Simulation summary

compound, space group, method, maximum magnetic moment on an individual atom [μ_B], μ_0M_s [T], E(lowest non-FM order) − E(FM) [meV per magnetic atom]
PdNbO4, "I4_1md, tetragonal", r2SCAN, 0.62, 0.17, 13.3
K2CoPt2S4, C2/m, r2SCAN+U, 1.16, 0.00, -16